Computed values

NbAlBa2O6 (Fm-3m), F_O; HSE06 (remark: further charges may be stable); (0/+) charge transition level above the VBM: 3.78 eV; (0/+) charge transition level below the CBM: 0.71 eV
wurtzite GaP, C_P; r2SCAN with HSE06 band edges; (−/0) charge transition level above the VBM: 0.06 eV; (−/0) charge transition level below the CBM: 2.11 eV [measured: GaP (F-43m): defect level above the valence band 54 meV (for C, acceptor, P site); GaP (zincblende, F-43m): defect level above the valence band 0.0543 eV (for C, shallow acceptor, P site)]
M-Ta3LiO8, Ta_Li; HSE06; (3+/4+) charge transition level above the VBM: 3.98 eV; (3+/4+) charge transition level below the CBM: 1.00 eV; (2+/3+) charge transition level above the VBM: 4.03 eV; (2+/3+) charge transition level below the CBM: 0.95 eV
MoLa2O6 (I4_1/acd), O_i; HSE06; (0/2+) charge transition level above the VBM: 0.97 eV; (0/2+) charge transition level below the CBM: 3.03 eV; (2−/0) charge transition level above the VBM: 2.40 eV; (2−/0) charge transition level below the CBM: 1.60 eV
monoclinic HfO2 (P21/c), Ti on Hf's site next to a vacancy of Hf; r²SCAN (remark: the host may rearrange around Ti_Hf–v_Hf(-2); Ti_Hf–v_Hf(-4) may not be converged; Ti_Hf–v_Hf can rearrange into a lower defect); (4−/2−) charge transition level above the VBM: 1.21 eV
BaPdS2O8 (C2/m), N_O, site 8j at 0.0 0.26 0.31; r2SCAN with HSE06 band edges; (−/0) charge transition level above the VBM: 2.51 eV; (−/0) charge transition level below the CBM: 0.82 eV
WSc6O12 (R-3), Mg_Sc; r2SCAN with HSE06 band edges (remark: further charges may be stable); (+/2+) charge transition level above the VBM: 0.74 eV; (+/2+) charge transition level below the CBM: 3.91 eV; (−/+) charge transition level above the VBM: 0.96 eV; (−/+) charge transition level below the CBM: 3.69 eV
amorphous LaAlO3, Ti on La's site, mean over sites; r²SCAN (remark: the same calculation in HSE06 failed its lab check; a learned potential made the glass); (0/+) charge transition level above the VBM: 3.05 eV; (−/0) charge transition level above the VBM: 3.91 eV
sapphire (Al2O3), (Y_Al + Y_Al) complex; HSE06; (+/2+) charge transition level above the VBM: 0.19 eV; (+/2+) charge transition level below the CBM: 7.91 eV; (0/+) charge transition level above the VBM: 0.58 eV; (0/+) charge transition level below the CBM: 7.53 eV; (−/0) charge transition level above the VBM: 7.87 eV; (−/0) charge transition level below the CBM: 0.24 eV
VCa2O4Cl (Pbcm), Ca_V; r2SCAN with HSE06 band edges; (2−/0) charge transition level above the VBM: 2.32 eV; (2−/0) charge transition level below the CBM: 2.61 eV; (3−/2−) charge transition level above the VBM: 3.05 eV; (3−/2−) charge transition level below the CBM: 1.88 eV
CaGa2As2 (R-3m), S on As's site; DD-RSH-CAM; (0/+) charge transition level above the VBM: 0.37 eV; (0/+) charge transition level below the CBM: 0.01 eV
Aurivillius-phase Ta2Bi2CaO9 (Cmc2_1), Bi_Ta; r2SCAN with HSE06 band edges; (2−/0) charge transition level above the VBM: 2.22 eV; (2−/0) charge transition level below the CBM: 2.03 eV
BaZn(CO3)F2 (P63/m), F on O's site; r2SCAN with HSE06 band edges (remark: further charges may be stable); (−/+) charge transition level above the VBM: 4.11 eV; (−/+) charge transition level below the CBM: 3.04 eV
Al4GeO8 (C2/m), Sb_Ge; HSE06; (−/+) charge transition level above the VBM: 4.72 eV; (−/+) charge transition level below the CBM: 1.23 eV
VOF3 (P21/c), S on F's site, site 4e at 0.15 0.64 0.05; r2SCAN+rVV10 with HSE06 band edges; (2+/3+) charge transition level above the VBM: 2.15 eV; (2+/3+) charge transition level below the CBM: 3.25 eV; (−/0) charge transition level above the VBM: 4.96 eV; (−/0) charge transition level below the CBM: 0.44 eV
Zn4CdSe5 (R3m), V_Zn, site 3a at 0 0 0.4; r2SCAN with HSE06 band edges (remark: further charges may be stable); (2−/−) charge transition level above the VBM: 0.75 eV; (2−/−) charge transition level below the CBM: 1.15 eV
Ga2Si2O7 (P2_1/c), Ga_i; r2SCAN with HSE06 band edges (remark: further charges may be stable); (+/3+) charge transition level above the VBM: 3.59 eV; (+/3+) charge transition level below the CBM: 2.24 eV
MoWS4 (Cmm2), N_S, site 4e at 0 0.38 0.83; r2SCAN+rVV10 with HSE06 band edges; (−/0) charge transition level above the VBM: 0.10 eV; (−/0) charge transition level below the CBM: 1.43 eV
wurtzite AlN (P6_3mc), (Sc_Al + Ge_Al) complex; PBE0; (−/+) charge transition level above the VBM: 4.99 eV
ZnTmCsSe3 (Cmcm), V_Tm; HSE06 (remark: further charges may be stable; 4f levels left out); (−/+) charge transition level above the VBM: 0.73 eV; (−/+) charge transition level below the CBM: 2.34 eV; (3−/−) charge transition level above the VBM: 1.48 eV; (3−/−) charge transition level below the CBM: 1.59 eV
ZnCd2MgSe4 (I-4), N_Se; r2SCAN+rVV10 with HSE06 band edges; (−/0) charge transition level above the VBM: 0.36 eV; (−/0) charge transition level below the CBM: 1.86 eV
GaInAg2O4 (P-3m1), Sn_In; HSE06; (0/+) charge transition level above the VBM: 1.70 eV; (0/+) charge transition level below the CBM: 0.05 eV
CuLuSrS3 (Cmcm), Mg_Cu; HSE06; (0/+) charge transition level above the VBM: 2.23 eV; (0/+) charge transition level below the CBM: 0.04 eV
MoO3-II (P2_1/m), Ni_Mo; r2SCAN+rVV10 with HSE06 band edges; (0/+) charge transition level above the VBM: 1.17 eV; (0/+) charge transition level below the CBM: 2.11 eV; (−/0) charge transition level above the VBM: 2.30 eV; (−/0) charge transition level below the CBM: 0.99 eV; (2−/−) charge transition level above the VBM: 2.67 eV; (2−/−) charge transition level below the CBM: 0.62 eV